Simulation summary

## Cs2KGeBr5 (Cmc2_1)
r2SCAN+rVV10 results
mean Bader basin volume (Cs): 38.6 Å³
mean Bader basin volume (K): 23.1 Å³
mean Bader basin volume (Ge): 20.4 Å³
mean Bader basin volume (Br): 41.7 Å³

## UCo4Sn (F-43m)
DFT-r2SCAN results
mean Bader basin volume (U): 18.9 Å³
mean Bader basin volume (Co): 12.6 Å³
mean Bader basin volume (Sn): 18.5 Å³

## Fe2CoPdN (P4/mmm)
r2SCAN+SOC results
orbital moments (spins along a, N): 0.002 μB

## Te3As4 (R-3m), -2.4% biaxial strain in the (0001) plane
r2SCAN+D3(BJ) results
remark: doubtful: the k-mesh, or the interpolation on it, may be too coarse
density of states within about 0.2 eV of the Fermi level: 0.134 states/eV per atom

## ordered Ta0.5Nb0.5Ni2Ir (Amm2)
DFT-r2SCAN results
colour CIELAB (L*): 82
colour CIELAB (a*): -1
colour CIELAB (b*): 1
colour CIELAB (C*): 1

## K3BrI2 (Imm2)
B3PW91 results
calculated band gap: 5.39 eV

## GaSnSbO6 (P-31c)
DFT-r2SCAN results
energy above hull: 50 meV/atom
cohesive energy: 4.63 eV/atom
density: 6.80 g/cm³
formation energy with spin-orbit coupling: -1.764 eV/atom

## Rb3LaSm2Te6 (C2/m)
DFT-HSE06 results
remark: 4f levels left out
calculated band gap: 2.02 eV